* Sc2InN [R-3m]: r2SCAN meta-GGA distance to the convex hull 44 meV atom⁻¹, cohesive energy 5.14 eV atom⁻¹, electronic DOS g(E_F) 0.51 per eV per atom, Sommerfeld constant without mass enhancement 4.80 mJ/(mol K²), mass per unit volume 5.31 g/cm3
* hexagonal YCo3ZnB (yttrium cobalt zinc boride) [P6/mmm]: r2SCAN meta-GGA distance to the convex hull 48 meV atom⁻¹, cohesive energy 4.61 eV atom⁻¹, electronic DOS g(E_F) 0.60 per eV per atom, Sommerfeld constant without mass enhancement 8.46 mJ/(mol K²), mass per unit volume 7.44 g/cm3